DFT results

- In4SnTe7 (Pmn21): r²SCAN+rVV10 LTC in the direction of easiest heat flow at 300 K from the phonon Boltzmann equation at the r2SCAN level 0.73 W/m-K
- Mg₃CdS₄ (P4̄3m): r²SCAN LTC in the direction of easiest heat flow at 300 K from the phonon Boltzmann equation at the r2SCAN level 12.69 W/m-K, lattice thermal conductivity enhancement on isotopic purification at 300 K (r2SCAN) 3.39 %
- In2TeO6 (P42/mnm), temperature: 300: r²SCAN LTC in the direction of easiest heat flow at 300 K from the phonon Boltzmann equation at the r2SCAN level 20.99 W/m-K, r2SCAN-BTE orientationally averaged lattice thermal conductivity at 300 K in the isotopically pure limit 20.06 W/m-K, 4-phonon to total scattering rate ratio for heat-carrying modes (phonon BTE, r2SCAN, 300 K) 5.4 %, mean free path above which phonons carry half of the heat at 300 K (Boltzmann transport, r²SCAN) 74.8 nm, κ_ph,a (300 K, r2SCAN BTE) 19.39 W/m-K, κ_L along b at 300 K (r2SCAN, phonon BTE) 19.39 W/m-K
- Nd₃InS₆ (Pnnm): r²SCAN+rVV10 LTC in the direction of easiest heat flow at 300 K from the phonon Boltzmann equation at the r2SCAN level 2.99 W/m-K
- rock-salt CaO (Fm-3m), temperature: 300: r²SCAN LTC in the direction of easiest heat flow at 300 K from the phonon Boltzmann equation at the r2SCAN level 28.24 W/m-K, r2SCAN-BTE orientationally averaged lattice thermal conductivity at 300 K in the isotopically pure limit 29.46 W/m-K, 4-phonon to total scattering rate ratio for heat-carrying modes (phonon BTE, r2SCAN, 300 K) 10.0 %, mean free path above which phonons carry half of the heat at 300 K (Boltzmann transport, r²SCAN) 33.4 nm, κ_ph,a (300 K, r2SCAN BTE) 28.24 W/m-K, κ_L along b at 300 K (r2SCAN, phonon BTE) 28.24 W/m-K; vs experiment: thermal conductivity 14 W/(m K) (ceramic, pore-free)